{"formula": "monoclinic ordered Mg0.75Zn0.25O", "sg": "Cm, no. 8", "xc": "PBEsol", "bulk modulus [GPa]": 126}
{"formula": "rhombohedral rhodium mercury indium sulfide Rh3HgInS2", "sg": "R-3m, no. 166", "xc": "PBEsol", "coherence length without defects [nm]": 905, "product of λ and the phonons' mean square energy [meV²]": 122, "London penetration depth without defects [nm]": 95, "logarithmic mean energy of the phonons that couple [meV]": 12.4}
{"formula": "BaSrAl8", "sg": "Cmmm", "xc": "PET-OMAD-S (machine-learned potential)", "transverse speed of sound in a polycrystal [km/s]": 2.483, "elastic Debye temperature [K]": 294.1}
{"formula": "orthorhombic barium mercury arsenide Ba2HgAs2", "sg": "Ibam, no. 72", "xc": "r2SCAN+rVV10", "volume [Å³ per atom]": 32.6}
{"formula": "orthorhombic yttrium cobalt telluride Y2CoTe6", "sg": "Amm2, no. 38", "xc": "r2SCAN+rVV10", "volume [Å³ per atom]": 27.5}
{"formula": "YMgRh4", "sg": "F-43m", "xc": "PBEsol", "coherence length without defects [nm]": 285, "product of λ and the phonons' mean square energy [meV²]": 136, "spread of the superconducting gap over the Fermi surface [%]": 28, "London penetration depth without defects [nm]": 55, "logarithmic mean energy of the phonons that couple [meV]": 14.0}
{"formula": "orthorhombic intermetallic CrFeRh2", "sg": "Pmmm, no. 47", "xc": "MACE-MPA-0 (machine-learned potential)", "lowest optical phonon at the zone centre (negative if imaginary) [cm⁻¹]": 111.0}
{"formula": "monoclinic strontium niobium sulfide SrNbS2", "sg": "C2/c, no. 15", "xc": "r2SCAN", "formation energy [eV per atom]": -1.54}
{"formula": "tetragonal cesium zinc manganese telluride Cs2ZnMn2Te4", "sg": "P42/nnm, no. 134", "xc": "r2SCAN+rVV10", "largest atomic moment [μB]": 4.29, "magnetisation [T]": 0.00, "lead of parallel spins over the best other order [meV per magnetic atom]": -89}
{"formula": "rhombohedral scandium magnesium tin carbide Sc2Mg5Sn2C", "sg": "R-3m, no. 166", "case": "wavelength: 532, thickness: 10", "xc": "PBEsol", "least plasma energy over polarisations [eV]": 1.18, "reflectance at 532 nm [%]": 81, "plasmonic quality −ε1/ε2 at 532 nm": 1.82, "lightness L*": 93, "redness a*": -1, "yellowness b*": 5}
{"formula": "cubic K2SrNiN6O12", "sg": "Fm-3, no. 202", "case": "at 1.5 gigapascals", "xc": "r2SCAN", "largest spin moment on one atom [μB]": 1.465}
{"formula": "Zn2AsBr", "sg": "R3m", "xc": "PBEsol", "calculated band gap [eV]": 0.00}
{"formula": "monoclinic lithium molybdenum oxide Li3Mo4O8", "sg": "C2, no. 5", "xc": "r2SCAN+U", "volume [Å³ per atom]": 11.1}
{"formula": "tetragonal barium manganese mercury germanide Ba7MnHgGe", "sg": "P4/nmm, no. 129", "xc": "r2SCAN", "largest atomic moment [μB]": 3.94, "magnetisation [T]": 0.01, "size of the spin polarisation at Fermi level [%]": 22, "lead of parallel spins over the best other order [meV per magnetic atom]": -142}
{"formula": "cubic lead ruthenium oxide PbRuO3", "sg": "Pm-3m, no. 221", "xc": "PBEsol", "magnetic moment [μB per atom]": 0.24}
{"formula": "Heusler ZrPd2Al", "sg": "Fm-3m", "xc": "PBEsol", "volume [Å³ per atom]": 16.3}
{"formula": "tetragonal intermetallic AuPd", "sg": "P4/mmm, no. 123", "case": "at the lattice parameters of AuCu", "xc": "EAM (force field)", "shear modulus (Hill average) [GPa]": 60.03, "Young's modulus (Hill average) [GPa]": 168.3, "elastic constant C11 [GPa]": 362.9, "elastic constant C12 [GPa]": 214.2, "elastic constant C13 [GPa]": 273.6, "elastic constant C33 [GPa]": 319.8}
{"formula": "triclinic mercury molybdenum oxide Hg2Mo2O7", "sg": "P-1, no. 2", "xc": "r2SCAN with independent particles and HSE06's gap, where absorption reaches 1 per μm", "photon energy at which absorption reaches 1 per μm [eV]": 3.25}
{"formula": "gittinsite (CaZrSi2O7)", "xc": "r2SCAN", "magnetic moment [μB per atom]": 0.00}
{"formula": "tetragonal intermetallic Zr2Cu", "sg": "I4/mcm, no. 140", "xc": "r2SCAN+rVV10", "density [g/cm³]": 7.24, "cohesive energy [eV/atom]": 5.47, "states at Fermi level [per eV per atom]": 1.288}
{"formula": "Cu3Au-type PtCu3", "case": "+1.5% biaxial strain parallel to (111)", "xc": "PBEsol", "lowest optical phonon at the zone centre (negative if imaginary) [cm⁻¹]": 133.0, "resistivity from phonons at 300 K (in the basal plane) [μΩ cm]": 3.423, "resistivity from phonons at 300 K (along c) [μΩ cm]": 2.967, "electron-phonon coupling constant λ": 0.117, "electrons' mean free path at 300 K [nm]": 29.91, "experiment": "unstrained PtCu3 (Pm-3m): resistivity 2.7 μΩ cm (298 K, ordered, phonon part only); unstrained PtCu3 (ordered L1_2, Pm-3m): resistivity 2.7 μΩ cm (298 K, phonon part only, residual resistivity subtracted)"}
{"formula": "tetragonal silver mercury bromide Ag2HgBr4", "sg": "I-4, no. 82", "xc": "r2SCAN", "density [g/cm³]": 5.50, "energy above competing phases [meV/atom]": 31, "cohesive energy [eV/atom]": 2.12}
{"formula": "rhombohedral AlZrCN", "sg": "R3m, no. 160", "xc": "MACE-MPA-0 (machine-learned potential)", "lowest optical phonon at the zone centre (negative if imaginary) [cm⁻¹]": 160.2}
{"formula": "rutile VO2", "case": "(100) surface, thickness t = 6.9 Å", "xc": "MACE-MPA-0 (machine-learned potential)", "surface energy [J/m²]": 0.83}